Computed values

When Rb2Ba3Mo3Re2O20 in I-4 is calculated with r²SCAN, the magnetic moment is 0.00 μB/formula unit.
When claudetite II (arsenic trioxide) is calculated with r2SCAN+rVV10, the magnetic moment is 0.00 μB/formula unit.
We ran GAM on Ti4IrCo in P4/mmm and found that its magnetic moment is 0.42 μB/formula unit.
When LuAl3C3 in Pbca is calculated with r²SCAN, the magnetic moment is 0.00 μB/formula unit.
When Sn6Ge in R-3 is calculated with r²SCAN, the magnetic moment is 0.00 μB/formula unit.
We ran HSE06 on MgInGaSnP4 in I-4 and found that its magnetic moment is 0.00 μB/formula unit.
When NaIn2TiCl6 in R-3 is calculated with HSE06 (remark: another spin order may be lower), the magnetic moment is 1.0 μB/formula unit.
When CuHg in Pm-3m is calculated with r2SCAN+rVV10, the magnetic moment is 0.00 μB/formula unit.
When CaPb in Cmcm is calculated with r²SCAN, the magnetic moment is 0.00 μB/formula unit.
When Fe2CoNi in Pmmm is calculated with PBEsol, the magnetic moment is 7.11 μB/formula unit.
When HfSi2O6 in P42/mnm is calculated with r²SCAN, the magnetic moment is 0.00 μB/formula unit.
We ran LDA on Li2Cd2Ti in P4/m (remark: another spin order may be lower) and found that its magnetic moment is 1.11 μB/formula unit.
We ran r2SCAN+U on manganese aluminate (MnAl2O4) in Imma and found that its magnetic moment is 0.00 μB/formula unit.
We ran r²SCAN on calcium selenite (CaSeO3) in P21/c and found that its magnetic moment is 0.00 μB/formula unit.
When V2TiReS8 in Pmm2 is calculated with v2-sregTM (remark: another spin order may be lower), the magnetic moment is 1.15 μB/formula unit.
We ran PBEsol on HfMnAuRh in F-43m (remark: another spin order may be lower) and found that its magnetic moment is 4.30 μB/formula unit.
When Cr2Ga3Si in Cmcm is calculated with r²SCAN, the magnetic moment is 0.00 μB/formula unit.
When lanthanum cobaltite (LaCoO3) in Pnma is calculated with r2SCAN+U, the magnetic moment is 2.0 μB/formula unit.
When LaMoO4 in I41/a is calculated with HSE06, the magnetic moment is 1.00 μB/formula unit.
When B2 MnRh is calculated with LDA (remark: other calculations of this phase find no net moment), the magnetic moment is 4.03 μB/formula unit.
When IrNi7 in Fm-3m is calculated with AM05, the magnetic moment is 3.95 μB/formula unit.
When CaNiIn4 in Cmcm is calculated with r²SCAN, the magnetic moment is 0.00 μB/formula unit.
We ran BEEF-vdW on TiFeSi in Ima2 (remark: the magnetic order is undecided) and found that its magnetic moment is 0.13 μB/formula unit.
We ran TPSS on Heusler MnNi2Al and found that its magnetic moment is 4.18 μB/formula unit.
When Hf2Br6Cl in C2/m is calculated with vdW-DF-cx, the magnetic moment is 0.00 μB/formula unit.
We ran rMS-RPBEl on MnRh2In in R-3m and found that its magnetic moment is 0.00 μB/formula unit.
When BeSiP2 in Pmc21 is calculated with r²SCAN, the magnetic moment is 0.00 μB/formula unit.
When Be2B2O5 in Imm2 is calculated with r²SCAN, the magnetic moment is 0.00 μB/formula unit.
When thallium bismuth telluride (TlBiTe2) in R-3m is calculated with r2SCAN+rVV10, the magnetic moment is 0.00 μB/formula unit.
We ran r²SCAN on TlOsO4 in I41/a and found that its magnetic moment is 0.00 μB/formula unit.
When Cs3MnF7 in P4/mbm is calculated with HSE06 (remark: the magnetic order is undecided), the magnetic moment is 3.00 μB/formula unit.
We ran r²SCAN on Pd5Ag2Si3 in P4/mmm and found that its magnetic moment is 0.00 μB/formula unit.